Simulation summary

When InSbS3 in C2/m, #12 is calculated with DFT-HSE06, the calculated band gap is 1.70 eV.
When TlCoPuCl6 in Cc, #9 is calculated with r2SCAN+U, the calculated band gap is 2.01 eV.
We ran DFT-r2SCAN on AuZn3 in Pm-3n, #223 and found that its calculated band gap is 0.00 eV. As measured, it has a band gap of 0 eV (primitive cubic, a metal, no gap).
When ZrO2 in Pbcn, #60 is calculated with HISS, the calculated band gap is 6.88 eV. Experimentally, ZrO2 (phase not stated) has a band gap of 5.8 eV (gate oxide).
When Ag2PdCl2F2 in Cmce, #64 is calculated with DFT-r2SCAN, the calculated band gap is 1.06 eV.
When KRaP in Pnma is calculated with r2SCAN+rVV10, the calculated band gap is 0.82 eV.
We ran DFT-HSE06 on Tl2Ca3F8 in C2/m, #12 and found that its calculated band gap is 5.82 eV.
When Pd5AuIn2 in Pbam, #55 is calculated with DFT-r2SCAN, the calculated band gap is 0.00 eV.
We ran DFT-HSE06 on Al2Ga2P2AsSb in Pmm2 and found that its calculated band gap is 1.24 eV.
We ran DFT-HSE06 on LiLa2CuO2S2 in P-4m2, #115 (-0.8% biaxial strain in the (100) plane) and found that its calculated band gap is 3.33 eV.
We ran DFT-PBEsol on MnNi6Ga in P4/mmm, #123 and found that its calculated band gap is 0.00 eV.
We ran DFT-HSE06 on Ga2Te3 in Cc, #9 and found that its calculated band gap is 1.37 eV. When Ga2Te3 (sphalerite, F-43m) is measured, the band gap is 1.35 eV (298 K).